Simulation summary

r²SCAN predicts that Zn(IO3)2 (P21) (remark: signs depend on the cell's orientation) has a piezoelectric matrix element e34 (stress-charge form) of -0.87 C m⁻² and a piezoelectric matrix element e36 (stress-charge form) of 0.04 C m⁻².